Calculated properties

We ran PBEsol+DMFT on CuNiTe (P4/nmm) and found that its electronic heat capacity coefficient is 4.137 mJ/(mol K²).

When Mg3TiO5 (Cmcm) is calculated with PET-MAD, harmonic, on a structure that the potential relaxed and DFT didn't, the upper-to-lower edge frequency ratio of the lowest phonon band gap (machine-learning potential, 1 if no gap) is 1, the zero-point energy from a machine-learned potential is 73.9 meV per atom and the vibrational entropy at 298 K from a machine-learning potential is 131.4 J/(mol K).

We ran r2SCAN meta-GGA on CoFeZrGe2 (I-4m2) and found that its distance to the convex hull is 124 meV per atom, its cohesive energy (E_coh) is 4.91 eV/atom, its DOS at the Fermi level is 0.42 per eV per atom, its unenhanced Sommerfeld coefficient γ is 4.95 mJ/(mol K²) and its crystal density is 7.72 g/cm3.

When SnIn4Zn3Sr2 (P-4m2) is calculated with r2SCAN meta-GGA, the distance to the convex hull is 51 meV per atom, the cohesive energy (E_coh) is 2.45 eV/atom, the DOS at the Fermi level is 0.25 per eV per atom, the unenhanced Sommerfeld coefficient γ is 5.9 mJ/(mol K²), the crystal density is 6.29 g/cm3 and the formation energy with SOC is -0.371 eV/atom.

When GaPt4Ba2Sb3 (P-4m2) is calculated with r2SCAN meta-GGA, the distance to the convex hull is 25 meV per atom, the cohesive energy (E_coh) is 4.62 eV/atom, the DOS at the Fermi level is 0.55 per eV per atom, the unenhanced Sommerfeld coefficient γ is 13.1 mJ/(mol K²), the crystal density is 10.53 g/cm3 and the formation energy with SOC is -0.862 eV/atom.

When ZnNi2O5 (Pmmn) is calculated with r²SCAN+U+rVV10, the distance to the convex hull is 325 meV per atom, the DOS at the Fermi level is 0.14 per eV per atom, the unenhanced Sommerfeld coefficient γ is 2.64 mJ/(mol K²) and the crystal density is 3.96 g/cm3.

When ZnAg2SiSe2S2 (C2) (element: Zn) is calculated with r²SCAN, harmonic, at constant volume, the harmonic phonon specific heat C_ph at 298 K using the r2SCAN functional is 182.4 J/(mol K).

When Ni2TbGe2 (I4/mmm) is calculated with r2SCAN meta-GGA, the vib. entropy (50 K) is 19.5 J/(mol K), the vib. entropy (100 K) is 61.0 J/(mol K), the vib. entropy (200 K) is 128.0 J/(mol K), the vib. entropy (298 K) is 173.5 J/(mol K), the vib. entropy (600 K) is 258.0 J/(mol K) and the vib. entropy (1000 K) is 321.5 J/(mol K).

We ran r2SCAN meta-GGA on Pd3AgBi (P21/m) and found that its distance to the convex hull is 24 meV per atom, its cohesive energy (E_coh) is 3.67 eV/atom, its DOS at the Fermi level is 0.43 per eV per atom, its unenhanced Sommerfeld coefficient γ is 5.00 mJ/(mol K²), its crystal density is 12.2 g/cm3 and its formation energy with SOC is -0.134 eV/atom.

When δ′-NbN (at 10 gigapascals) is calculated with r2SCAN meta-GGA, the wavenumber of the lowest-lying optical phonon at the Brillouin zone centre (negative if imaginary) is 185.1 cm^-1, the α_V/3 (300 K) is 4.060 10⁻⁶/K, the linear thermal expansion coefficient perpendicular to the c axis at room temperature is 5.185 10⁻⁶/K, the linear thermal expansion coefficient parallel to the c axis at room temperature is 1.810 10⁻⁶/K, the average Grüneisen parameter at room temperature is 1.583 and the heat capacity at constant pressure (300 K) is 36.32 J/(mol K). In experiments on NbN (cubic, Fm-3m) at ambient pressure, the linear thermal expansion coefficient is 10.1 10⁻⁶/K (293 to 1273 K). In experiments on NbN (phase not stated) at ambient pressure, the linear thermal expansion coefficient is 10.1 10⁻⁶/K (293 to 543 K) and the heat capacity is 43.35 J/(mol K) (298 K).

When B1 MgO is calculated with r2SCAN meta-GGA, the vib. entropy (50 K) is 0.2 J/(mol K), the vib. entropy (100 K) is 2.6 J/(mol K), the vib. entropy (200 K) is 14.0 J/(mol K), the vib. entropy (298 K) is 26.8 J/(mol K), the vib. entropy (600 K) is 56.2 J/(mol K) and the vib. entropy (1000 K) is 80.4 J/(mol K). Experimentally, it has a standard entropy of 6.4 cal/(mol K) (298 K, low-temperature heat capacity).

We ran r²SCAN+rVV10 on amorphous Si79N11B10 at 2.330 g/cm³ (remark: a learned potential made the glass) and found that its vibrational entropy at room temperature is 2.16 k_B per atom and its ZPE is 71.2 meV per atom.